Computed values

Heusler Rh2CuSn
functional: DFT (r2SCAN)
net magnetic moment: 0.00 μB per formula unit

Cu1 Ni2 Pd4 Zn1 (P4/mmm, No. 123)
functional: DFT (r2SCAN)
net magnetic moment: 0.00 μB per formula unit